First-principles data

Q: What does DFT (r2SCAN) give for dilute B substituting for Ge in Ti3Ge in I-4 (remark: with a chemical potential of -2.01 eV for the replaced atom)?
A: The solution enthalpy referenced to the pure solute element is -1.05 eV.

Task: estimate the DFT (r2SCAN) result for the dilute limit of As doping in B2 CoAl (remark: it replaces Al; with a chemical potential of -1.07 eV for the replaced atom).
Answer: solution enthalpy referenced to the pure solute element 0.60 eV

Task: estimate the DFT (r2SCAN) result for a dilute Pd solute in L12 Ni3Ge in Pm-3m (remark: it replaces Ni; with a chemical potential of -0.19 eV for the replaced atom).
Answer: solution enthalpy referenced to the pure solute element 0.07 eV

Task: estimate the DFT (r2SCAN) result for the dilute limit of Ni doping in ThSi2-type YSi2 (remark: it replaces Si; with a chemical potential of 0.0 eV for the replaced atom).
Answer: solution enthalpy referenced to the pure solute element -2.32 eV

Q: What does DFT (r2SCAN) give for the dilute limit of Pt doping in hexagonal Ti5Si3 (remark: it replaces Si; with a chemical potential of -2.13 eV for the replaced atom)?
A: The solution enthalpy referenced to the pure solute element is -1.67 eV.

Task: estimate the DFT (r2SCAN) result for the dilute limit of Al doping in SrPtIn in Pnma (remark: it replaces In; with a chemical potential of -0.7 eV for the replaced atom).
Answer: solution enthalpy referenced to the pure solute element -0.71 eV

Task: estimate the DFT (r2SCAN) result for the dilute limit of Ge doping in Pt (remark: it replaces Pt).
Answer: solution enthalpy referenced to the pure solute element -0.80 eV, enthalpy of solution at saturation 0.49 eV, solute-induced volume change -0.6 Å³ per solute atom and strongest solute–vacancy binding energy among neighboring sites 0.27 eV

Q: What does DFT (r2SCAN) give for the dilute limit of Zn doping in V2C in P-3m1 (remark: it replaces V; with a chemical potential of -0.28 eV for the replaced atom)?
A: The solution enthalpy referenced to the pure solute element is 2.22 eV.

Task: estimate the DFT (r2SCAN) result for a dilute V solute in hexagonal Mn3Sn in P63/mmc (remark: it replaces Mn; with a chemical potential of 0.0 eV for the replaced atom).
Answer: solution enthalpy referenced to the pure solute element -0.33 eV

Q: What does DFT (r2SCAN) give for the dilute limit of W doping in Sc2Te in Pnma (remark: it replaces Te; with a chemical potential of -2.72 eV for the replaced atom)?
A: The solution enthalpy referenced to the pure solute element is 0.78 eV.

Task: estimate the DFT (r2SCAN) result for the dilute limit of As doping in full-Heusler Co2MnAl (remark: it replaces Al; with a chemical potential of -1.0 eV for the replaced atom).
Answer: solution enthalpy referenced to the pure solute element -1.04 eV

Q: What does DFT (r2SCAN) give for the dilute limit of Si doping in Mn2CoSn in Imm2 (remark: it replaces Sn; with a chemical potential of 0.0 eV for the replaced atom)?
A: The solution enthalpy referenced to the pure solute element is -0.53 eV.

Q: What does DFT (r2SCAN) give for the dilute limit of Al doping in β-V3S (remark: it replaces S; with a chemical potential of -2.64 eV for the replaced atom)?
A: The solution enthalpy referenced to the pure solute element is -0.34 eV.

Task: estimate the DFT (r2SCAN) result for the dilute limit of Y doping in L10 MnIr in P4/mmm (remark: it replaces Mn; with a chemical potential of -0.91 eV for the replaced atom).
Answer: solution enthalpy referenced to the pure solute element 0.43 eV

Task: estimate the DFT (r2SCAN) result for the dilute limit of Ru doping in D03 Cu3Al (remark: it replaces Cu; with a chemical potential of -0.06 eV for the replaced atom).
Answer: solution enthalpy referenced to the pure solute element -0.04 eV

Task: estimate the DFT (r2SCAN) result for the dilute limit of Au doping in bcc Cr (remark: it replaces Cr).
Answer: solution enthalpy referenced to the pure solute element 0.84 eV, enthalpy of solution at saturation 1.13 eV, solute-induced volume change 10.2 Å³ per solute atom and impurity moment μ_imp 0.3 μB

Task: estimate the DFT (r2SCAN) result for the dilute limit of Mg doping in L12 TiAl3 in Pm-3m (remark: it replaces Ti; with a chemical potential of -1.63 eV for the replaced atom).
Answer: solution enthalpy referenced to the pure solute element 0.13 eV

Task: estimate the DFT (r2SCAN) result for the dilute limit of Nb doping in FePd2 in I4/mmm (remark: it replaces Fe; with a chemical potential of -0.19 eV for the replaced atom).
Answer: solution enthalpy referenced to the pure solute element -0.69 eV

Q: What does DFT (r2SCAN) give for dilute Ba substituting for Nb in Nb2CS MAX phase (remark: with a chemical potential of -0.28 eV for the replaced atom)?
A: The solution enthalpy referenced to the pure solute element is 3.65 eV.

Q: What does DFT (r2SCAN) give for a dilute Ba solute in Al in Fm-3m (remark: it replaces Al)?
A: The solution enthalpy referenced to the pure solute element is 2.84 eV, the enthalpy of solution at saturation is 4.24 eV, the solute-induced volume change is 32.2 Å³ per solute atom and the strongest solute–vacancy binding energy among neighboring sites is 1.17 eV.

Task: estimate the DFT (r2SCAN) result for the dilute limit of Sn doping in fluorite-type CoSi2 (remark: it replaces Si; with a chemical potential of -0.25 eV for the replaced atom).
Answer: solution enthalpy referenced to the pure solute element 1.59 eV

Task: estimate the DFT (r2SCAN) result for the dilute limit of As doping in naquite (FeSi) (remark: it replaces Si; with a chemical potential of -0.4 eV for the replaced atom).
Answer: solution enthalpy referenced to the pure solute element 0.75 eV

Q: What does DFT (r2SCAN) give for a dilute Sb solute in ScB12 in Fm-3m (remark: it replaces Sc; with a chemical potential of -2.95 eV for the replaced atom)?
A: The solution enthalpy referenced to the pure solute element is 4.15 eV.

Task: estimate the DFT (r2SCAN) result for the dilute limit of As doping in Zr5SiSb3 in P63/mcm (remark: it replaces Si; with a chemical potential of -1.56 eV for the replaced atom).
Answer: solution enthalpy referenced to the pure solute element -2.02 eV